DFT results

formula, space group, system, theory, remark, result, expt.
Rb4LaY3Te8, R-3m, -, r2SCAN+rVV10, -, enthalpy of formation -1.68 eV/atom, -
La3Ni8In, R3m, -, r2SCAN, -, elastic shear modulus 35.0 GPa; Young's modulus 95.5 GPa; Poisson's ratio σ 0.36; theoretical density 8.83 g/cm³; K 117 GPa; universal anisotropy index A^U 0.31, -
CaSc2Pd4Zn, R-3m, -, r2SCAN, -, wavelength at the reflectance minimum 420 nm; reflectance R(λ_dip) 36 %, -
CaLa2Pt, Cmcm, -, r2SCAN, -, DOS at EF with SOC 0.89 per eV per atom; spin-orbit-corrected cohesive energy E_coh 4.34 eV/atom, -
Ga2GeTe, I-42d, +3% biaxial strain in the (001) plane, HSE06, -, calculated Eg 0.62 eV, -
AcGaWO6, P312, -, r2SCAN shifted to the HSE06 gap, -, static refractive index n(0) 2.04; ε∞ 4.17; refractive index at a wavelength of 589 nm 2.09; Δn (long-wavelength limit) 0.027; Δn(589 nm) 0.030; V-number 27, -
ordered Ta0.5Nb0.5Au5, C2/m, -, WC, -, density of states within about 0.4 eV of the Fermi energy 0.701 states/eV per atom, -
K2NaAgAl4S8, P2_12_12_1, (102) surface, r2SCAN+rVV10, -, specific surface energy 0.65 J/m2, -
Sr2MnRh4Ge3, P-4m2, -, r2SCAN, -, mean Bader basin volume V_Bader of Sr 17.3 Å³; mean Bader basin volume V_Bader of Mn 13.4 Å³; mean Bader basin volume V_Bader of Rh 21.5 Å³; mean Bader basin volume V_Bader of Ge 17.7 Å³, -
La2MgNi2, P4/mbm, 2p3/2 core orbital of magnesium, HSE06, -, binding energy relative to the Fermi level 49.03 eV, -
Nb6TaAl, Cmmm, -, PBEsol, without LO-TO splitting, top zone-centre optical mode 322 cm⁻¹, -
BaCaCuO3, C2/m, at 600 K, r2SCAN, -, 50% thermal conductivity accumulation frequency 62 cm⁻¹; 90% thermal conductivity accumulation frequency 269 cm⁻¹, -
Y6Sb5Se, C2/m, "(010) surface, 12.8 Å film", r2SCAN, -, specific surface energy 1.16 J/m2, -
Sc2RhGa, P4/mmm, -, r2SCAN, -, real dielectric function ε1(633 nm) -0.90; imaginary part of the relative permittivity at 633 nm 14, -
Mg8Rh, I4/mmm, -, r2SCAN, -, bulk modulus K 48 GPa, -
Fm-3m NaCl(100) on I41/a SrZnF4(001), -, -, r2SCAN+rVV10 with HSE06 band edges, -, band offset VBM(NaCl) − VBM(SrZnF4) 1.92 eV; band offset CBM(NaCl) − CBM(SrZnF4) 0.950 eV, -
M-yttrium orthotantalate, C2/c, p-type conduction, HSE06 + SOC, -, maximum S²σ/τ at 300 K 8.6 ×10¹⁰ W/(m K² s); maximum S²σ/τ at 600 K 21 ×10¹⁰ W/(m K² s); maximum S²σ/τ at 900 K 30 ×10¹⁰ W/(m K² s), -
NiZrF6, R-3, -, r2SCAN+U, -, average on-site force constant of Ni 234 N/m; average on-site force constant of Zr 471 N/m; average on-site force constant of F 130 N/m, -
BaNpO3, Pnma, -, r2SCAN+U, -, mean Bader basin volume V_Bader of Ba 24.1 Å³; mean Bader basin volume V_Bader of Np 16.3 Å³; mean Bader basin volume V_Bader of O 15.1 Å³, -
TaNi2B2, Cmc2_1, -, r2SCAN, -, Ta 5d orbital occupancy per atom 3.9; centre of gravity of the occupied Ta 5d states with respect to the Fermi energy -3.41 eV; Ni 3d orbital occupancy per atom 8.7; centre of gravity of the occupied Ni 3d states with respect to the Fermi energy -2.82 eV; B 2p orbital occupancy per atom 2.8; centre of gravity of the occupied B 2p states with respect to the Fermi energy -4.71 eV, -
FeNiRh4Al2, P4/mmm, -, r2SCAN, -, hull distance 0.0 meV/atom; cohesive energy of the solid 5.44 eV/atom; theoretical density 9.20 g/cm³, -
Fe4Ni5, I4/mmm, (110) surface, r2SCAN, -, specific surface energy 2.56 J/m2, -
InSb3F18, P-3c1, -, r2SCAN+rVV10, -, 11 component of the elastic stiffness tensor in Voigt notation 44.6 GPa; 12 component of the elastic stiffness tensor in Voigt notation 12.7 GPa; 13 component of the elastic stiffness tensor in Voigt notation 12.0 GPa; 33 component of the elastic stiffness tensor in Voigt notation 51.8 GPa; 44 component of the elastic stiffness tensor in Voigt notation 14.1 GPa; 14 component of the elastic stiffness tensor in Voigt notation -0.2 GPa, -
marcasite-type osmium ditelluride, -, p-type conduction, HSE06 + SOC, -, "S (900 K, doping 1e+18 cm⁻³) 624 uV/K; S (900 K, doping 1e+19 cm⁻³) 454 uV/K; S (900 K, doping 1e+20 cm⁻³) 270 uV/K; S (900 K, doping 1e+21 cm⁻³) 136 uV/K", -
CoAl (110) deposited on HfC (001), -, -, r2SCAN+rVV10, -, W_sep 2.69 J/m2; Wad (capped at 2γ_metal) 2.69 J/m2; contact angle 90 degrees; interfacial distance 2.15 Å, -
ordered Sn0.25Ge0.25Si0.5, I-42d, p-type conduction, r2SCAN + SOC, "The undoped crystal's own electrons and holes change the coefficient by 10 μV/K or more up to 10¹⁹ per cm³ at 900 K, and the second set's often at heavier doping and lower temperature too. Those values hang on the gap, and on giving electrons and holes the same relaxation time. r2SCAN usually makes a gap too narrow. HSE06 gives these bands a gap of 0.97 eV", "S (300 K, doping 1e+18 cm⁻³) 409 uV/K; S (300 K, doping 1e+19 cm⁻³) 223 uV/K; S (300 K, doping 1e+20 cm⁻³) 92 uV/K; S (300 K, doping 1e+21 cm⁻³) 31 uV/K", -
SrCd4O5, I4/m, -, r2SCAN shifted to the HSE06 gap, -, calculated excess of the optical onset over the energy gap 1.05 eV; optical absorption edge at 10 μm⁻¹ (direct transitions only) 3.22 eV; α_direct at λ = 589 nm 0.00 per μm; maximum theoretical PV efficiency for a 0.5-micrometer-thick absorber (direct absorption only) 6.7 %, -
Rb3Mg2Br2Cl5, I4/mmm, -, r2SCAN+rVV10, -, 11 component of the elastic stiffness tensor in Voigt notation 55.6 GPa; 12 component of the elastic stiffness tensor in Voigt notation 17.6 GPa; 13 component of the elastic stiffness tensor in Voigt notation 14.9 GPa; 33 component of the elastic stiffness tensor in Voigt notation 50.1 GPa; 44 component of the elastic stiffness tensor in Voigt notation 7.1 GPa; 66 component of the elastic stiffness tensor in Voigt notation 20.9 GPa, -
KPo4Te3, R-3m, -, r2SCAN, -, width of the hyperbolic energy window 0.00 eV; C*ab 6; lightness in CIE L*a*b* colour space 95; a* value -3; color coordinate b* -5; smallest principal plasma frequency ħω_p 0.73 eV, -
ZnGa3, Cmmm, -, LDA, doubtful: it includes the strain energy of another functional's geometry, enthalpy of formation 0.07 eV/atom, -
zinc monoselenide, P3m1, +3% biaxial strain in the (0001) plane, r2SCAN, -, lowest zone-center optical phonon frequency (negative if imaginary) 26.60 cm⁻¹; mean clamped-ion dielectric constant 6.422; static refractive index n(0) averaged over directions 2.534, "unstrained ZnSe (F-43m): electronic permittivity 5.7; unstrained ZnSe (phase not stated): refractive index 2.39 (single crystal, at 10600 nm, cubic)"
Pd3Sb2, Ibam, -, MACE-MPA-0 (machine-learned potential), -, G_VRH 23.96 GPa; Young's modulus (Voigt–Reuss–Hill average) 66.57 GPa; νH 0.390; longitudinal sound velocity vl (polycrystalline) 3.705 km/s; polycrystalline transverse sound velocity 1.576 km/s; Debye temperature ΘD from the average sound velocity 197.5 K, -